Computed values

monoclinic BaBi₂Sn₄ in C2/m, No. 12
functional: r²SCAN+rVV10
cell volume: 432.3 Å³
number of formula units Z: 2

tetragonal AlInSe₂ in P4/mmm, No. 123
functional: DFT-PBEsol
cell volume: 89.43 Å³
number of formula units Z: 1
volume per atom: 22.36 Å³

monoclinic CHf₂N₃Nb₂ in P2/m, No. 10
functional: PET-OMat-S (machine-learned potential)
cell volume (8 atoms): 91.89 Å³
volume per atom: 11.49 Å³

tetragonal Ag₂Lu in I4/mmm, No. 139
functional: DFT (LDA)
cell volume: 112.4 Å³
number of atoms in the cell: 6
volume per atom: 18.73 Å³

cubic AsLiRhSc in F4̄3m, No. 216
functional: r²SCAN50
cell volume: 226.8 Å³
number of atoms in the cell: 16

orthorhombic N₂TaW in Pmm2, No. 25
functional: DFT-PBE
cell volume: 42.11 Å³
number of formula units Z: 1

rhombohedral Lu₂O₃ in R3̄c, No. 167
functional: DFT-r2SCAN
cell volume (hexagonal axes, Z = 6): 407.8 Å³
volume per atom: 13.59 Å³

orthorhombic BeHgS₃Zn in Imm2, No. 44
functional: DFT-PBEsol
cell volume: 230.6 Å³
number of atoms in the cell: 12

monoclinic Br₃Cl₃CsPdRb in C2, No. 5
functional: PET-OMAD-S+D3(BJ) (machine-learned potential)
cell volume: 491.2 Å³
number of formula units Z: 2
volume per atom: 27.29 Å³

tetragonal AgInMn₂Te₄ in I4̄2m, No. 121
functional: DFT-PBEsol
cell volume (Z = 2): 492.0 Å³

HgCl in I4/mmm
functional: HSE06+D3
cell volume: 216.4 Å³
number of atoms in the cell: 8
volume per atom: 27.05 Å³

tetragonal AgCd₂InS₄ in I4̄2m, No. 121
functional: DFT-r2SCAN
cell volume (Z = 2): 400.1 Å³

rhombohedral Se₃Y₂ in R3̄, No. 148
functional: DFT-PBEsol
cell volume (hexagonal axes): 865.0 Å³
number of formula units Z: 6

tetragonal ClSTb in P4/nmm, No. 129
functional: DFT-r2SCAN
cell volume (6 atoms): 127.3 Å³
volume per atom: 21.21 Å³

tetragonal MoNW in I4₁md, No. 109
functional: DFT-PBE
cell volume: 145.1 Å³
number of formula units Z: 4

orthorhombic HfS₃Sn in Pnma, No. 62
functional: DFT-HSE06
cell volume: 505.2 Å³
number of atoms in the cell: 20
volume per atom: 25.26 Å³